Calculated properties

C17H11NO [P-1] by r2SCAN+rVV10 -> average C Bader charge 0.10 e, average H Bader charge 0.06 e, average O Bader charge -1.15 e, average N Bader charge -1.28 e
MoB2O6 [Ibam] by DFT-r2SCAN -> average Mo Bader charge 2.81 e, average B Bader charge 2.45 e, average O Bader charge -1.28 e
PdRh2Te6 [C2/m] by r2SCAN+rVV10 -> average Pd Bader charge -0.17 e, average Rh Bader charge -0.21 e, average Te Bader charge 0.10 e
FeCoAs6 [C2/m] by DFT-r2SCAN -> average Fe Bader charge 0.39 e, average Co Bader charge 0.14 e, average As Bader charge -0.09 e
BiCm3Ru4O14 [C2] by DFT-r2SCAN -> average Bi Bader charge 1.99 e, average Bader charge of Cm 2.15 e, average Ru Bader charge 1.88 e, average O Bader charge -1.14 e
Zr4AsN2S [P-6m2] by DFT-r2SCAN -> average Zr Bader charge 1.72 e, average As Bader charge -1.47 e, average N Bader charge -1.98 e, average S Bader charge -1.46 e
Sr2Cu3Ga [Fmmm] by DFT-r2SCAN -> average Sr Bader charge 1.36 e, average Cu Bader charge -0.68 e, average Ga Bader charge -0.68 e
NaAg2RuBr8 [P2/m] by r2SCAN+rVV10 -> average Na Bader charge 0.87 e, average Ag Bader charge 0.59 e, average Ru Bader charge 1.07 e, average Br Bader charge -0.39 e
V12PdSi3 [Pmmm] by DFT-r2SCAN -> average V Bader charge 0.52 e, average Pd Bader charge -1.85 e, average Si Bader charge -1.48 e
CaLa2Rh4As3 [P-4m2] by DFT-r2SCAN -> average Ca Bader charge 1.29 e, average La Bader charge 1.55 e, average Rh Bader charge -0.65 e, average As Bader charge -0.60 e
Zr2Ir2In [P4/mbm] by DFT-r2SCAN -> average Zr Bader charge 1.71 e, average Ir Bader charge -1.71 e, average In Bader charge 0.01 e
RbYGeS4 [P2_1/m] by r2SCAN+rVV10 -> average Rb Bader charge 0.85 e, average Y Bader charge 2.06 e, average Ge Bader charge 1.41 e, average S Bader charge -1.08 e